Task: estimate the PBE+U result for NaBaMnF6 (Cc, monoclinic).
Answer: cell volume (Z = 4) 612.7 Å³

Task: estimate the GGA-PBEsol result for Sr2BiSbO2S3 (Cm).
Answer: unit-cell volume (Z = 2) 390.4 Å³

Q: What does GGA-PBEsol give for LuSeO3F (P-1, triclinic)?
A: The unit cell volume is 186.1 Å³ and the number of formula units Z is 2.

Q: What does PET-OMat-S (machine-learned potential) give for ordered ZrSi0.25Ge0.75 (Pmm2, orthorhombic)?
A: The unit cell volume (8 atoms) is 171.0 Å³.

Task: estimate the r²SCAN result for Rh2Ge (Pnma).
Answer: cell volume V 166.9 Å³, number of formula units Z 4 and volume per atom 13.91 Å³

Q: What does GGA-PBEsol give for AlNbO4 (P2_12_12, orthorhombic)?
A: The volume of the conventional unit cell (Z = 2) is 121.8 Å³.

Task: estimate the MACE-MPA-0 (machine-learned potential) result for PtCu (P-6m2, hexagonal).
Answer: unit cell volume 28.00 Å³, number of formula units Z 1 and volume per atom 14.00 Å³

Task: estimate the r²SCAN result for RhAuSn2 (Pmma, orthorhombic).
Answer: unit-cell volume (8 atoms) 166.7 Å³

Task: estimate the r²SCAN result for Y4MgAl2 (R-3m, rhombohedral).
Answer: conventional cell volume (hexagonal axes, Z = 3) 566.8 Å³

Q: What does r2SCAN+rVV10 give for YIn4I7 (C2/m, monoclinic)?
A: The cell volume is 967.0 Å³ and the number of formula units Z is 2.

Q: What does GGA-PBEsol give for ordered Hg0.25Zn0.75Se0.25S0.75 (Pmm2, orthorhombic)?
A: The cell volume (8 atoms) is 171.0 Å³ and the volume per atom is 21.37 Å³.

Q: What does r2SCAN+rVV10 give for Tc3Se4I (P21/c)?
A: The cell volume V (32 atoms) is 808.6 Å³ and the volume per atom is 25.27 Å³.

Task: estimate the TM result for BaSr2Au3O6 (C2/m, monoclinic).
Answer: volume of the conventional unit cell 499.8 Å³ and number of atoms in the cell 24

Task: estimate the r²SCAN result for Ca3Zn2S5 (Pmn2_1, orthorhombic).
Answer: unit cell volume 872.0 Å³ and number of formula units Z 4

Task: estimate the r2SCAN+rVV10 result for Rb2PdSe2 (Immm, orthorhombic).
Answer: unit cell volume (10 atoms) 288.3 Å³

Q: What does GGA-PBEsol give for V4CoSe8 (C2/m)?
A: The unit cell volume is 447.9 Å³ and the number of formula units Z is 2.